DFT results

PET-OMat-S (machine-learned potential) run on Ti3CoPd2Ge3 (Amm2) finished: unit cell volume (Z = 2) = 273.1 Å³, volume per atom = 15.17 Å³
r²SCAN+rVV10 run on C17H15BrO (C2, #5) finished: conventional cell volume = 1322 Å³, number of formula units Z = 4, volume per atom = 9.720 Å³
r2SCAN run on Rh9Ru2Mn (P-1, #2) finished: unit cell volume (Z = 1) = 164.2 Å³
MACE-MPA-0 (machine-learned potential) run on FeSc2SiGe (Imm2) finished: conventional cell volume (Z = 2) = 167.0 Å³, volume per atom = 16.70 Å³
revTPSS run on Ag (Fm-3m, #225) finished: volume of the unit cell (4 atoms) = 66.65 Å³
MACE-MPA-0+D3(BJ) (machine-learned potential) run on TaSbO5 (Pmmm, #47) finished: cell volume V (Z = 2) = 197.3 Å³
SevenNet-l3i5 (machine-learned potential) run on Al2LuLaO6 (P4/mmm, #123) finished: unit-cell volume = 104.9 Å³, number of formula units Z = 1
r²SCAN+SOC run on W3Nb (P42/mmc, #131) finished: unit cell volume = 132.7 Å³, number of formula units Z = 2
r²SCAN+rVV10 run on C11H14N3O5P (P-1, #2) finished: unit-cell volume = 641.2 Å³, number of atoms in the cell = 68
PBE run on MnRb2Se2 (Ibam, #72) finished: unit cell volume (Z = 4) = 682.5 Å³
PET-OMat-S (machine-learned potential) run on Rh2MnMg (Fm-3m, #225) (remark: not the ground state) finished: volume of the conventional unit cell = 227.8 Å³, number of formula units Z = 4
r²SCAN+rVV10 run on Ba6N3H2I (P-3m1, #164) finished: cell volume = 312.6 Å³, number of formula units Z = 1
r²SCAN+SOC run on C54 TiSi2 (Fddd) finished: unit cell volume (Z = 8) = 335.0 Å³
PBE run on Al2PAs (P-4m2, #115) finished: unit cell volume = 177.7 Å³, number of formula units Z = 2, volume per atom = 22.21 Å³
optB86b-vdW run on Pt2HfMgSb2 (I-42d, #122) finished: unit-cell volume (Z = 4) = 511.7 Å³
r2SCAN run on Al3Nb2Ti4C3 (C2/c, #15) finished: unit-cell volume = 673.9 Å³, number of atoms in the cell = 48
PBEsol run on Be2Cd4Se3Te3 (P3m1) finished: unit cell volume (12 atoms) = 325.5 Å³
r²SCAN+U run on ScB3O6 (P63/mmc, #194) finished: volume of the conventional unit cell (Z = 2) = 274.0 Å³
HSE06 run on MnPbAgLiCl6 (R3, #146) finished: cell volume (hexagonal axes, Z = 3) = 769.2 Å³
PBEsol run on zinc-blende GaSb finished: cell volume V = 228.3 Å³, number of atoms in the cell = 8
r²SCAN+U+rVV10 run on Mn3MgI8 (R-3m, #166) finished: conventional cell volume (hexagonal axes, 36 atoms) = 1227 Å³
PBEsol run on ZnNiMn2 (P4/mmm, #123) finished: unit cell volume (Z = 1) = 49.14 Å³
r²SCAN+rVV10 run on K3GaBr4 (Pm-3m) finished: unit cell volume (8 atoms) = 268.6 Å³, volume per atom = 33.58 Å³
r2SCAN run on AlNi2Si3 (R3m, #160) finished: conventional cell volume (hexagonal axes) = 238.3 Å³, number of atoms in the cell = 18, volume per atom = 13.24 Å³